Computed values

LuSeBr(001) surface (Pmmn, #59)
functional: r2SCAN+rVV10
surface semilocal electron affinity: 3.99 eV
surface semilocal ionisation energy: 6.55 eV

geikielite (MgTiO3) (R-3), (10-14) surface
functional: r²SCAN
remark: about 1.6 eV less on a face of like energy
surface semilocal electron affinity: 3.56 eV
surface semilocal ionisation energy: 7.67 eV

cubic aluminium nitride(110) surface (F-43m, #216)
functional: r2SCAN+rVV10
surface semilocal electron affinity: 2.50 eV
surface semilocal ionisation energy: 6.40 eV
experiment: AlN (P63mc): surface ionisation energy = 9.5 eV (air-exposed epitaxial film, unchanged after sputter and anneal, synchrotron ARUPS); AlN (wurtzite, P63mc): surface electron affinity = 1.9 eV (298 K)